[PBE] Ti (P6/mmm): conventional cell volume (3 atoms) = 51.56 Å³
[HSE06] cubic perovskite CsMgF3: unit cell volume = 74.65 Å³, number of atoms in the cell = 5
[r2SCAN] ZnTaNO2 (I4/mcm, tetragonal): conventional cell volume (Z = 4) = 227.3 Å³
[PBEsol] RbKCuBr4 (I-4m2, tetragonal): volume of the unit cell (14 atoms) = 511.2 Å³
[r2SCAN] ZrNbO4 (C2/m): cell volume V = 336.2 Å³, number of atoms in the cell = 24, volume per atom = 14.01 Å³
[HSE06] Ti4Nb5 (P-3m1, trigonal): unit cell volume (Z = 1) = 156.6 Å³, volume per atom = 17.40 Å³
[PET-OMAD-S (machine-learned potential)] HgCd2Te3 (Imm2, orthorhombic): unit cell volume (Z = 2) = 412.6 Å³, volume per atom = 34.38 Å³
[PBE] Co3NiSi4 (P2_1, monoclinic): unit cell volume (16 atoms) = 175.7 Å³, volume per atom = 10.98 Å³